Computed values

According to G0W0+BSE, Sc3GaO6 (P-3m1) has a refractive index at λ = 589 nm from the Bethe–Salpeter equation of 2.062. According to G0W0+BSE, SrCaRuH6 (No. 216) has a refractive index at λ = 589 nm from the Bethe–Salpeter equation of 2.115. At the HSE06+BSE level, AgAlSiSe4 (I-4) (+2% uniaxial strain along [001]) shows a refractive index at λ = 589 nm from the Bethe–Salpeter equation of 2.842. According to HSE06+BSE, RbAlO2 (I-42d) has a refractive index at λ = 589 nm from the Bethe–Salpeter equation of 1.743. Experiment gives As2O3 (phase not stated) a refractive index of 1.755 (at 589 nm, 3-coordinate polymorph). According to HSE06+BSE, As2O3 (No. 160) has a refractive index at λ = 589 nm from the Bethe–Salpeter equation of 2.022. At the HSE06+BSE level, Ba3La3LuO9 (No. 146) shows a refractive index at λ = 589 nm from the Bethe–Salpeter equation of 2.083.